compound	space group	case	theory	result
tetragonal Cu2AgPt	I-4m2	-	r2SCAN meta-GGA	frequency of the lowest Γ-point optical mode (negative values denote imaginary frequencies) 128.4 cm^-1
orthorhombic MgLiSCl	Pmc2_1	-	r²SCAN, for one domain at 0 K	magnitude of d33 along [001] 15.0 pC/N
orthorhombic Rh2La3Si3	Cmcm	spin-restricted	r2SCAN meta-GGA	atomic volume 22.4 Å³ per atom
rhombohedral LuCsS2	R-3m	-	r²SCANh	ΔEf -2.12 eV atom⁻¹
hexagonal Tl4CdPt3Cs2	P6/mmm	-	r2SCAN meta-GGA	theoretical density 7.50 g/cm³; cohesive energy (E_coh) 3.06 eV atom⁻¹; DOS at the Fermi level 0.41 per eV per atom
hcp Cd	P63/mmc	at 3 GPa	r2SCAN meta-GGA	density of electronic states g(E) within roughly 0.2 eV on either side of the Fermi level 0.200 states/eV per atom; mean Fermi velocity ⟨vF⟩ 15.11 10⁵ m/s
cubic MoK2CsF6	F-43m	-	r²SCAN+U	theoretical density 3.68 g/cm³
monoclinic CrMnRb2O4	Pc	-	r2SCAN meta-GGA	maximum local moment m_max 3.81 Bohr magnetons; volume magnetization μ0M 0.25 T
hexagonal Al3Ag2RhLu3	P-62m	-	r2SCAN meta-GGA	atomic volume 19.7 Å³ per atom
hexagonal CrPrGe3	P6_3/mmc	-	GGA-PBE	elastic shear modulus 60 GPa; elastic modulus (E) 148 GPa
Cs2AgSnBr4Cl2	I4/mmm	-	r2SCAN meta-GGA	theoretical density 4.45 g/cm³; energy above the convex hull of competing phases 27 meV/atom; cohesive energy (E_coh) 2.92 eV atom⁻¹; DOS at the Fermi level 0.14 per eV per atom
tetragonal IrO2	P4_2/mnm	under an applied pressure of 6 GPa	GGA-PBEsol	density of electronic states g(E) within roughly 0.2 eV on either side of the Fermi level 0.459 states/eV per atom; direction-averaged Drude plasma frequency 4.016 eV; ħω_p,ab 4.330 eV; Drude plasma frequency for light polarized along c 3.299 eV; direction-averaged resistivity scaling figure of merit (ρ0λ) 11.74 10⁻¹⁶ Ω m²; ρλ figure of merit for basal-plane transport 10.53 10⁻¹⁶ Ω m²
tetragonal ScAgS2	I4_1md	-	r2SCAN meta-GGA	ΔEf -1.38 eV atom⁻¹
LaMnNi2	Fm-3m	-	r2SCAN meta-GGA	theoretical density 7.28 g/cm³; energy above the convex hull of competing phases 289 meV/atom; cohesive energy (E_coh) 4.10 eV atom⁻¹; DOS at the Fermi level 0.72 per eV per atom
α-quartz GeO2	P3121	-	r2SCAN meta-GGA	DOS effective mass of electrons mde 0.42 m_e; smallest principal value of the conduction-band effective mass tensor 0.40 m_e; largest principal value of the conduction-band effective mass tensor 0.44 m_e; splitting between the lowest and next conduction bands at the conduction band minimum 4.29 eV; hole density-of-states effective mass 24.05 m_e; effective hole mass mh* along the direction of smallest mass 4.44 m_e
orthorhombic SnMgBaS4	I222	-	r²SCAN+rVV10	atomic volume 27.3 Å³ per atom